First-principles data

AsTe2 in #5 by HSE06 hybrid DFT → computed direct gap Eg^dir 0.53 eV
Cs2PdH2 in I4/mmm by HSE06 hybrid DFT → computed direct gap Eg^dir 2.11 eV, computed band gap including spin-orbit coupling 2.04 eV
Na3P3O6N3H3·H2O in #5 by HSE06 hybrid DFT → computed direct gap Eg^dir 6.69 eV, computed band gap including spin-orbit coupling 6.57 eV
Br5ClK2Tc in #107 by r²SCAN+rVV10 → computed direct gap Eg^dir 1.80 eV
FRbSe2Th in #11 by HSE06 hybrid DFT → computed direct gap Eg^dir 3.39 eV, computed band gap including spin-orbit coupling 3.30 eV, computed spin-orbit-corrected direct band-gap energy 3.30 eV
IrO5Sr2 in #62 by HSE06 hybrid DFT → computed direct gap Eg^dir 2.00 eV
F8HfLi2Pb in #82 by HSE06 hybrid DFT → computed direct gap Eg^dir 7.38 eV, computed band gap including spin-orbit coupling 6.54 eV, computed spin-orbit-corrected direct band-gap energy 6.61 eV
CaBi2O4 in C2/m by HSE06 hybrid DFT → computed direct gap Eg^dir 3.18 eV
KCrBr2F in P4/mmm by HSE06 hybrid DFT → computed direct gap Eg^dir 2.76 eV
chalcopyrite BCuSe2 by r²SCANh → computed direct gap Eg^dir 2.30 eV, calculated density 5.72 g/cm^3, formation energy with respect to competing phases 3 meV per atom
C12H8Cl2N4Pd in #14 by HSE06 hybrid DFT → computed direct gap Eg^dir 2.89 eV, computed band gap including spin-orbit coupling 2.86 eV
CuO2Pd in #98 by r²SCAN+U → computed direct gap Eg^dir 1.30 eV